wurtzite ZnO / PBE0 / calculated smallest direct gap: 3.148 eV; vs expt.: band gap = 3.2 eV (bulk)
Ge2SSe, two-dimensional crystal, biaxially strained in plane by -1.2% / HSE06@PBE / calculated smallest direct gap: 1.831 eV
In2PAs (space group P-4m2, no. 115), external pressure of 0.5 GPa / DFT-HSE06 / calculated smallest direct gap: 1.009 eV
YSc2InN4 (space group Cmmm, no. 65) / PBE0 / calculated smallest direct gap: 2.537 eV
TiSiC2 (space group P3m1, no. 156) / DFT-PBEsol / calculated smallest direct gap: 1.026 eV
wurtzite GaN (space group P63mc), +2% biaxial strain in the (0001) plane, other dimensions held / PBE0@PBE / calculated smallest direct gap: 3.521 eV; vs expt.: unstrained GaN (hexagonal, P63mc): band gap = 3.4 eV
Sn3S2Se4, two-dimensional crystal, biaxially strained in plane by +1.6% / DFT-r2SCAN / calculated smallest direct gap: 1.255 eV
Si2GeSn (space group Pmm2), +2.25% biaxial strain in the (001) plane / PBE0 (remark: doubtful: the step to a band edge, which was taken from another method's bands, may not hold here) / calculated smallest direct gap: 1.510 eV